Computed values

Calculations on the B2 HoMg(100)/orthorhombic AlGaN<sub>2</sub>(010) [wurtzite (10-10)] interface, lattice match 4 with r2SCAN+rVV10 with HSE06 band edges (remark: this method failed a lab check: a barrier's change between two metals on one substrate; 4f levels left out) yield an n-type Schottky barrier height of 1.84 eV and a p-type Schottky barrier height of 2.55 eV. With r2SCAN+rVV10 with HSE06 band edges, we obtain for monolayer HfS2 on Pt3Sn(111) (remark: this method failed a lab check: a barrier's change between two contacts, against spectra) an n-type Schottky barrier height of 0.467 eV and a p-type Schottky barrier height of 1.59 eV. Calculations on the fcc Ag(110)/tetragonal RbN<sub>3</sub>(100) interface, lattice match 3 with r2SCAN+rVV10 with HSE06 band edges (remark: this method failed a lab check: a barrier's change between two metals on one substrate) yield an n-type Schottky barrier height of 2.50 eV and a p-type Schottky barrier height of 3.06 eV. Calculations on Ir<sub>2</sub>Si on GaSb(001) with r2SCAN with HSE06 band edges (remark: this method failed its lab check) yield an n-type Schottky barrier height of 0.32 eV and a p-type Schottky barrier height of 0.22 eV. As measured, CoSi on Si has a Schottky barrier for electrons of 0.68 eV (n-type, highest reported value) and a Schottky barrier for holes of 0.38 eV (p-type). Calculations on CoSi on Si(111) with r2SCAN with HSE06 band edges yield an n-type Schottky barrier height of 0.517 eV and a p-type Schottky barrier height of 0.602 eV. With r²SCAN, we obtain for the interface of C49-TiSi2(010) on Si(001) (remark: an idealized interface; this method failed its lab check) an electron barrier height of 0.40 eV and a p-type SBH of 0.38 eV. With r2SCAN with HSE06 band edges, we obtain for Pt on H-terminated diamond(001) (remark: this method failed its lab check) an n-type Schottky barrier height of 4.92 eV and a p-type Schottky barrier height of 0.38 eV. With r2SCAN+rVV10 with HSE06 band edges, we obtain for Pm-3n Nb3Sn(110) on R-3c InF3(10-14) (remark: this method failed a lab check: a barrier's change between two metals on one substrate) an n-type Schottky barrier height of 0.75 eV and a p-type Schottky barrier height of 5.69 eV. Calculations on Ru2P on AlN(0001) with r2SCAN with HSE06 band edges (remark: this method failed its lab check) yield an n-type Schottky barrier height of 2.27 eV and a p-type Schottky barrier height of 3.34 eV. With r2SCAN with HSE06 band edges, we obtain for RhSi on O-terminated diamond(110) (remark: this method failed its lab check) an n-type Schottky barrier height of 2.90 eV and a p-type Schottky barrier height of 2.40 eV. With r2SCAN+rVV10 with HSE06 band edges, we obtain for Pm-3m NbRh3(100) on Fm-3m CaS(100) (remark: this method failed a lab check: a barrier's change between two metals on one substrate) an n-type Schottky barrier height of 1.10 eV and a p-type Schottky barrier height of 2.30 eV. With r2SCAN+rVV10 with HSE06 band edges, we obtain for Sn(100) on PbWO4(001) (scheelite structure) an n-type Schottky barrier height of 1.12 eV. With r2SCAN+rVV10 with HSE06 band edges, we obtain for the rutile RuO<sub>2</sub>(110)/cubic K<sub>2</sub>PdCl<sub>6</sub>(100) interface (remark: this method failed a lab check: a barrier's change between two metals on one substrate) an n-type Schottky barrier height of 0.37 eV and a p-type Schottky barrier height of 1.77 eV. Calculations on PdCu<sub>3</sub> on SiGe(001) with r2SCAN with HSE06 band edges (remark: this method failed its lab check) yield an n-type Schottky barrier height of 0.75 eV and a p-type Schottky barrier height of 0.29 eV. With r2SCAN+rVV10 with HSE06 band edges, we obtain for the MAX-phase Zr<sub>2</sub>InN(0001)/rhombohedral RbIO<sub>3</sub>(11-20) interface (remark: this method failed a lab check: a barrier's change between two metals on one substrate) an n-type Schottky barrier height of 1.23 eV and a p-type Schottky barrier height of 2.36 eV. With r2SCAN with HSE06 band edges, we obtain for RhSn<sub>2</sub> on AlGaN<sub>2</sub>(0001) (remark: this method failed its lab check) an n-type Schottky barrier height of 1.43 eV and a p-type Schottky barrier height of 2.76 eV. With r2SCAN with hybrid band edges, we obtain for the a-Si<sub>0.8</sub>P<sub>0.2</sub>O<sub>2.1</sub>/4H-SiC insulator-semiconductor interface (remark: a learned potential made the glass; this method failed a lab check: barrier for electrons) a ΔE<sub>c</sub> (insulator relative to the semiconductor) of 3.606 eV. Calculations on monolayer α-In<sub>2</sub>Se<sub>3</sub> (tetrahedral In down) contacted by PtTe<sub>2</sub> with r2SCAN+rVV10 with HSE06 band edges (remark: this method failed a lab check: a barrier's change between two contacts, against spectra) yield an n-type Schottky barrier height of 0.34 eV and a p-type Schottky barrier height of 1.198 eV. Calculations on Im-3m W(110) on P4/nmm SnO(001) with r2SCAN+rVV10 with HSE06 band edges (remark: this method failed a lab check: a barrier's change between two metals on one substrate) yield an n-type Schottky barrier height of 0.00 eV and a p-type Schottky barrier height of 0.24 eV. Calculations on the L12 Ni<sub>3</sub>Si(100)/defect chalcopyrite ZnAl<sub>2</sub>Se<sub>4</sub>(001) interface with r2SCAN+rVV10 with HSE06 band edges (remark: this method failed a lab check: a barrier's change between two metals on one substrate) yield an n-type Schottky barrier height of 0.94 eV and a p-type Schottky barrier height of 2.29 eV. Calculations on the monoclinic Nb<sub>2</sub>Se(001)/SiO<sub>2</sub>(100) [P4<sub>1</sub>2<sub>1</sub>2] interface with r2SCAN+rVV10 with HSE06 band edges (remark: this method failed a lab check: a barrier's change between two metals on one substrate) yield an n-type Schottky barrier height of 2.71 eV and a p-type Schottky barrier height of 4.84 eV. Calculations on the a-Si<sub>0.7</sub>Ta<sub>0.3</sub>O<sub>2.15</sub>/GaN insulator-semiconductor interface with r2SCAN with hybrid band edges (remark: a learned potential made the glass; this method failed a lab check: barrier for electrons) yield a ΔE<sub>c</sub> (insulator relative to the semiconductor) of 2.60 eV. Calculations on the monoclinic Ni<sub>3</sub>Sn<sub>4</sub>(20-1)/rhombohedral NiCl<sub>2</sub>(0001) interface with r2SCAN+rVV10 with HSE06 band edges (remark: this method failed a lab check: a barrier's change between two metals on one substrate) yield an n-type Schottky barrier height of 1.19 eV and a p-type Schottky barrier height of 3.04 eV. Calculations on monolayer antimonene contacted by NbSe<sub>2</sub> with r2SCAN+rVV10 with HSE06 band edges (remark: this method failed a lab check: a barrier's change between two contacts, against spectra) yield an n-type Schottky barrier height of 1.45 eV and a p-type Schottky barrier height of 0.0152 eV.